1. monoclinic GdLa15O24 (C2): r2SCAN constant-volume heat capacity at 50 K 168 J/(mol K), constant-volume heat capacity at 100 K 436 J/(mol K), constant-volume heat capacity at 200 K 744 J/(mol K), constant-volume heat capacity at 298 K 864 J/(mol K), constant-volume heat capacity at 600 K 960 J/(mol K), constant-volume heat capacity at 1000 K 984 J/(mol K)
2. LaCoO3 (R-3c): r2SCAN+U constant-volume heat capacity at 50 K 15.0 J/(mol K), constant-volume heat capacity at 100 K 42.0 J/(mol K), constant-volume heat capacity at 200 K 80.5 J/(mol K), constant-volume heat capacity at 298 K 99.5 J/(mol K), constant-volume heat capacity at 600 K 117.0 J/(mol K), constant-volume heat capacity at 1000 K 122.0 J/(mol K); vs experiment: heat capacity = 106 J/(mol K) (298 K)
3. monoclinic RbEuS2O8 (C2/c): r2SCAN constant-volume heat capacity at 50 K 54 J/(mol K), constant-volume heat capacity at 100 K 107 J/(mol K), constant-volume heat capacity at 200 K 164 J/(mol K), constant-volume heat capacity at 298 K 202 J/(mol K), constant-volume heat capacity at 600 K 259 J/(mol K), constant-volume heat capacity at 1000 K 282 J/(mol K)
4. orthorhombic strontium cerium oxide (SrCeO3) (Pnma): r2SCAN constant-volume heat capacity at 50 K 24.5 J/(mol K), constant-volume heat capacity at 100 K 58.0 J/(mol K), constant-volume heat capacity at 200 K 94.5 J/(mol K), constant-volume heat capacity at 298 K 108.5 J/(mol K), constant-volume heat capacity at 600 K 120.0 J/(mol K), constant-volume heat capacity at 1000 K 123.0 J/(mol K)
5. Heusler TiFe2Si: r2SCAN constant-volume heat capacity at 50 K 4.0 J/(mol K), constant-volume heat capacity at 100 K 28.8 J/(mol K), constant-volume heat capacity at 200 K 68.8 J/(mol K), constant-volume heat capacity at 298 K 83.6 J/(mol K), constant-volume heat capacity at 600 K 95.6 J/(mol K), constant-volume heat capacity at 1000 K 98.0 J/(mol K)
6. α-cobaltous iodide (CoI2) (P-3m1): r2SCAN+U+rVV10 constant-volume heat capacity at 50 K 39.6 J/(mol K), constant-volume heat capacity at 100 K 61.8 J/(mol K), constant-volume heat capacity at 200 K 71.1 J/(mol K), constant-volume heat capacity at 298 K 73.2 J/(mol K), constant-volume heat capacity at 600 K 74.4 J/(mol K), constant-volume heat capacity at 1000 K 74.7 J/(mol K); vs experiment: heat capacity = 75.71 J/(mol K) (298.15 K)
7. Ba2Ir3O9 (I23): r2SCAN constant-volume heat capacity at 50 K 56 J/(mol K), constant-volume heat capacity at 100 K 118 J/(mol K), constant-volume heat capacity at 200 K 216 J/(mol K), constant-volume heat capacity at 298 K 270 J/(mol K), constant-volume heat capacity at 600 K 325 J/(mol K), constant-volume heat capacity at 1000 K 340 J/(mol K)
8. monoclinic Mg2Ba3As4 (C2/m): r2SCAN+rVV10 constant-volume heat capacity at 50 K 93.6 J/(mol K), constant-volume heat capacity at 100 K 162.0 J/(mol K), constant-volume heat capacity at 200 K 203.4 J/(mol K), constant-volume heat capacity at 298 K 214.2 J/(mol K), constant-volume heat capacity at 600 K 222.3 J/(mol K), constant-volume heat capacity at 1000 K 223.2 J/(mol K)
9. rhombohedral VGaMg2O6 (R3): r2SCAN constant-volume heat capacity at 50 K 17 J/(mol K), constant-volume heat capacity at 100 K 59 J/(mol K), constant-volume heat capacity at 200 K 137 J/(mol K), constant-volume heat capacity at 298 K 181 J/(mol K), constant-volume heat capacity at 600 K 228 J/(mol K), constant-volume heat capacity at 1000 K 241 J/(mol K)
10. BaBe2N2 (I4/mcm): r2SCAN constant-volume heat capacity at 50 K 16.5 J/(mol K), constant-volume heat capacity at 100 K 34.5 J/(mol K), constant-volume heat capacity at 200 K 59.5 J/(mol K), constant-volume heat capacity at 298 K 79.5 J/(mol K), constant-volume heat capacity at 600 K 108.0 J/(mol K), constant-volume heat capacity at 1000 K 118.0 J/(mol K)
11. layered lithium chromite (LiCrO2): r2SCAN+U constant-volume heat capacity at 50 K 3.2 J/(mol K), constant-volume heat capacity at 100 K 18.0 J/(mol K), constant-volume heat capacity at 200 K 53.2 J/(mol K), constant-volume heat capacity at 298 K 72.8 J/(mol K), constant-volume heat capacity at 600 K 91.6 J/(mol K), constant-volume heat capacity at 1000 K 96.8 J/(mol K)
12. CaNiRuO6 (C2): r2SCAN+U constant-volume heat capacity at 50 K 22.5 J/(mol K), constant-volume heat capacity at 100 K 63.0 J/(mol K), constant-volume heat capacity at 200 K 128.7 J/(mol K), constant-volume heat capacity at 298 K 167.4 J/(mol K), constant-volume heat capacity at 600 K 207.0 J/(mol K), constant-volume heat capacity at 1000 K 217.8 J/(mol K)